Simulation summary

Crystal & Space group & Functional & Remark & Result \\
\hline
TlCaSbBr6 & P312 & vdW-DF3-opt2 & - & volume of the unit cell 323.1 Å³; number of atoms in the cell 9 \\
Pt3AgAu & Cm & DFT (PBEsol) & - & unit-cell volume 467.9 Å³; number of formula units Z 6; volume per atom 15.60 Å³ \\
Mn2NiCu & R3m & DFT (PBEsol) & - & unit cell volume (hexagonal axes, Z = 3) 127.1 Å³; volume per atom 10.59 Å³ \\
C15 SrRh2 & - & DFT (PBE) & - & unit cell volume 466.3 Å³; number of formula units Z 8 \\
Al2PBi & I-42d & DFT (r2SCAN) & - & volume of the conventional unit cell (Z = 4) 408.0 Å³ \\
Rh6IrGa & P4/mmm & DFT (r2SCAN) & - & volume of the unit cell (Z = 1) 110.4 Å³ \\
Mg2ZnNiO4 & Cmmm & DFT (r2SCAN) & not the ground state & unit cell volume 149.4 Å³; number of formula units Z 2; volume per atom 9.336 Å³ \\
K3Mg3Co5Ir4O24 & P312 & r2SCAN+rVV10 & - & unit-cell volume 559.6 Å³; number of formula units Z 1 \\
MgCd & Pm-3m & PET-OMat-S (machine-learned potential) & - & volume of the conventional unit cell 43.40 Å³; number of formula units Z 1 \\
Sr3Rh4Sb4 & Immm & DFT (r2SCAN) & - & cell volume V 535.9 Å³; number of atoms in the cell 22; volume per atom 24.36 Å³ \\
defect chalcopyrite ZnGa2S4 & - & r2SCAN-L & - & cell volume V 293.6 Å³; number of formula units Z 2 \\
K4Pt2Te3Se & Cm & DFT (r2SCAN) & - & cell volume 627.1 Å³; number of formula units Z 2 \\
Ga2AlSb3 & Imm2 & DFT (PBEsol) & - & unit cell volume 345.8 Å³; number of atoms in the cell 12; volume per atom 28.82 Å³ \\
Ru4CoNi5 & P2/m & MACE-MPA-0 (machine-learned potential) & - & conventional cell volume (Z = 1) 123.6 Å³ \\
Cd2STe & R3m & DFT (PBEsol) & - & cell volume (hexagonal axes, 12 atoms) 351.5 Å³; volume per atom 29.29 Å³ \\
RbAu3Te2 & P-3m1 & r2SCAN+rVV10 & - & unit cell volume (6 atoms) 191.7 Å³ \\
CdMg2N2 & P-3m1 & PET-OMat-S (machine-learned potential) & - & cell volume (Z = 1) 65.23 Å³ \\
AlIn7P6As2 & C2 & DFT (PBE) & - & cell volume 843.7 Å³; number of formula units Z 2 \\
GaAlInBP4 & Pm & hybrid DFT (HSE06) & - & unit cell volume (Z = 1) 151.9 Å³; volume per atom 18.98 Å³ \\
AlPSiSe & P3m1 & SCAN+rVV10 & - & unit cell volume 90.52 Å³; number of atoms in the cell 4 \\
MgAg2PbSe4 & I-42m & DFT (PBEsol) & - & volume of the unit cell (16 atoms) 440.0 Å³ \\
α-LiAlO2 & - & DFT (r2SCAN) & - & cell volume V (hexagonal axes) 95.88 Å³; number of formula units Z 3 \\
Ti4Be3Si3 & Pmmm & DFT (r2SCAN) & - & volume of the conventional unit cell 260.4 Å³; number of formula units Z 2; volume per atom 13.02 Å³ \\
GeSi2N4 & Cc & DFT (PBEsol) & - & volume of the unit cell 284.2 Å³; number of formula units Z 4; volume per atom 10.15 Å³ \\
TlBr2I & P63/mmc & DFT-LDA & - & unit cell volume (Z = 2) 363.5 Å³ \\
Pd2Ni3Sn2 & R-3m & MACE-MPA-0 (machine-learned potential) & - & volume of the conventional unit cell (hexagonal axes) 314.2 Å³; number of atoms in the cell 21; volume per atom 14.96 Å³ \\
Li3PtGe3 & P-4m2 & DFT (PBEsol) & - & unit cell volume 107.5 Å³; number of atoms in the cell 7; volume per atom 15.35 Å³ \\
Hf2ZnN & R-3m & MACE-MPA-0 (machine-learned potential) & - & cell volume (hexagonal axes, Z = 3) 186.1 Å³ \\
SrCaRh2Zn & Imm2 & hybrid DFT (HSE06) & - & cell volume 213.8 Å³; number of atoms in the cell 10; volume per atom 21.38 Å³ \\
Hf2IrSi2 & C2/m & DFT (r2SCAN) & - & conventional cell volume (Z = 4) 327.7 Å³ \\
TaRuFeAl & F-43m & MACE-MPA-0 (machine-learned potential) & - & unit cell volume 223.7 Å³; number of atoms in the cell 16; volume per atom 13.98 Å³ \\
SrMn3O4 & P21/m & r2SCAN+U & - & volume of the conventional unit cell (16 atoms) 243.4 Å³ \\